Calculated properties

Q: What does r2SCAN give for Sr₂Pd₄GaSn₃ [P-4m2]?
A: The spectral reflectance R(λ) at 450 nm is 47 %, the spectral reflectance R(λ) at 550 nm is 69 %, the spectral reflectance R(λ) at 633 nm is 74 % and the spectral reflectance R(λ) at 650 nm is 75 %.

Q: What does r2SCAN give for La₂PtAg [P4/mmm]?
A: The spectral reflectance R(λ) at 450 nm is 46 %, the spectral reflectance R(λ) at 550 nm is 55 %, the spectral reflectance R(λ) at 633 nm is 46 % and the spectral reflectance R(λ) at 650 nm is 45 %.

Q: What does r2SCAN give for Pd₇InP₂ [I4/mmm]?
A: The spectral reflectance R(λ) at 450 nm is 49 %, the spectral reflectance R(λ) at 550 nm is 59 %, the spectral reflectance R(λ) at 633 nm is 62 % and the spectral reflectance R(λ) at 650 nm is 62 %.

Task: estimate the r2SCAN result for HfPd₈ [I4/mmm].
Answer: spectral reflectance R(λ) at 450 nm 51 %, spectral reflectance R(λ) at 550 nm 55 %, spectral reflectance R(λ) at 633 nm 55 % and spectral reflectance R(λ) at 650 nm 56 %

Q: What does r2SCAN give for Ca₂Ir₃Si₅ [C2/c]?
A: The spectral reflectance R(λ) at 450 nm is 38 %, the spectral reflectance R(λ) at 550 nm is 42 %, the spectral reflectance R(λ) at 633 nm is 48 % and the spectral reflectance R(λ) at 650 nm is 48 %.

Task: estimate the r2SCAN result for Pd₉Ga₂Sb [P4/mmm].
Answer: spectral reflectance R(λ) at 450 nm 62 %, spectral reflectance R(λ) at 550 nm 65 %, spectral reflectance R(λ) at 633 nm 65 % and spectral reflectance R(λ) at 650 nm 66 %

Q: What does r2SCAN give for NiPtSi [Pnma]?
A: The spectral reflectance R(λ) at 450 nm is 47 %, the spectral reflectance R(λ) at 550 nm is 58 %, the spectral reflectance R(λ) at 633 nm is 64 % and the spectral reflectance R(λ) at 650 nm is 65 %.

Q: What does r2SCAN give for In₂Ga₃Sn₂ [P-1]?
A: The spectral reflectance R(λ) at 450 nm is 79 %, the spectral reflectance R(λ) at 550 nm is 79 %, the spectral reflectance R(λ) at 633 nm is 80 % and the spectral reflectance R(λ) at 650 nm is 81 %.